Simulation summary

| Formula | Symmetry | Theory | Result |
|---|---|---|---|
| Sr2Pd3CuBi4 | P-4m2 | DFT-r2SCAN | conventional cell volume 254.0 Å³; number of formula units Z 1 |
| FeTeCl$_7$ | P1 | r²SCAN+rVV10 | volume of the unit cell 504.2 Å³; number of atoms in the cell 18; volume per atom 28.01 Å³ |
| VCl3 | Fddd | r²SCAN+U+rVV10 | volume of the conventional unit cell (64 atoms) 1478 Å³ |
| half-Heusler PtHfGe | - | DFT-HSE06 | volume of the unit cell 230.8 Å³; number of atoms in the cell 12 |